Calculated properties

Calculations on SrMgAsF (P4/nmm) with r²SCAN yield a conventional cell volume (8 atoms) of 166.2 Å³.

With r²SCAN, we obtain for cubic AgAuYZn (F-43m) a cell volume V (Z = 4) of 310.9 Å³.

Calculations on RaTiO3 (Cmcm) with r2SCANh yield a unit-cell volume of 374.8 Å³ and a number of formula units Z of 4.

With r2SCAN+SOC, we obtain for Na2AlH5 (P4/mmm) a conventional cell volume of 96.48 Å³, a number of formula units Z of 1 and a volume per atom of 12.06 Å³.

With r²SCAN, we obtain for cubic FePdSc2 (Fm-3m) a cell volume (Z = 4) of 271.8 Å³.

With r2SCAN+D3(BJ), we obtain for monoclinic AuS2Sb (Pm) a cell volume V (4 atoms) of 104.5 Å³.

With PBEsol, we obtain for NpNi2Si2 (I4/mmm) a cell volume (Z = 2) of 143.5 Å³.

Calculations on cubic CoSiV (F-43m) with MS2 yield a volume of the unit cell (12 atoms) of 156.3 Å³.

With r²SCAN, we obtain for hexagonal BBeNb2P (P-6m2) a unit cell volume (Z = 2) of 124.1 Å³.

With PBEsol, we obtain for Co2ZrSi2 (I4/mmm) a unit cell volume (10 atoms) of 131.5 Å³.

With PET-OMat-S (machine-learned potential), we obtain for ZrAuGa (P63mc) a unit cell volume (6 atoms) of 113.3 Å³.

With PET-OMat-S (machine-learned potential), we obtain for In3Au2Co2Sb3 (P3m1) a volume of the conventional unit cell of 216.5 Å³ and a number of formula units Z of 1.